{"formula": "Si₀.₈Sc₀.₂O₁.₉ deposited on GaN", "xc": "dielectric-dependent PBE0", "remark": "a learned potential made the glass", "computed insulator band gap [eV]": 9.05}
{"formula": "Nb₀.₉Sc₀.₁O₂.₄ deposited on GaN", "xc": "dielectric-dependent PBE0", "remark": "a learned potential made the glass", "computed insulator band gap [eV]": 5.427}
{"formula": "Al₀.₅Hf₀.₅O₁.₅N₀.₁₇ deposited on Si", "xc": "dielectric-dependent PBE0", "remark": "a learned potential made the glass; this method failed its lab check", "computed insulator band gap [eV]": 5.748}
{"formula": "Al₀.₉Nb₀.₁O₁.₆ deposited on GaN", "xc": "dielectric-dependent PBE0", "remark": "a learned potential made the glass", "computed insulator band gap [eV]": 6.923}
{"formula": "CaO deposited on GaSb", "xc": "dielectric-dependent PBE0", "remark": "a learned potential made the glass; this method failed its lab check", "computed insulator band gap [eV]": 4.768}
{"formula": "B₀.₇Hf₀.₃ON₀.₄₃ deposited on 1L-MoS₂", "xc": "dielectric-dependent PBE0", "remark": "a learned potential made the glass; this method failed its lab check", "computed insulator band gap [eV]": 6.426}
{"formula": "Ca₀.₉Mg₀.₁O deposited on Ga₂AsSb", "xc": "dielectric-dependent PBE0", "remark": "a learned potential made the glass; this method failed its lab check", "computed insulator band gap [eV]": 4.812}
{"formula": "Ga₀.₅Hf₀.₅O₁.₅N₀.₁₇ deposited on GaN", "xc": "dielectric-dependent PBE0", "remark": "a learned potential made the glass", "computed insulator band gap [eV]": 5.041}
{"formula": "Ti₀.₈Ga₀.₂O₁.₉ deposited on 4H-SiC", "xc": "dielectric-dependent PBE0", "remark": "a learned potential made the glass", "computed insulator band gap [eV]": 4.83}
{"formula": "Zr₀.₆Y₀.₄O₁.₈ deposited on GaN", "xc": "dielectric-dependent PBE0", "remark": "a learned potential made the glass", "computed insulator band gap [eV]": 5.69}
{"formula": "Al₀.₉Ba₀.₁O₁.₄₅ deposited on GaSb", "xc": "dielectric-dependent PBE0", "remark": "a learned potential made the glass; this method failed its lab check", "computed insulator band gap [eV]": 7.181}
{"formula": "Sn₀.₉Al₀.₁O₁.₉₅ deposited on GaN", "xc": "dielectric-dependent PBE0", "remark": "a learned potential made the glass", "computed insulator band gap [eV]": 3.250}